Simulation summary

Formula  Space group  Functional  Atomic volume at room temperature with phonon contributions (r2SCAN+U) [Å^3/atom]
Rb2NiMnCl6  P4/mmm  r2SCAN+U+rVV10, at 300 K with vibrations  24.43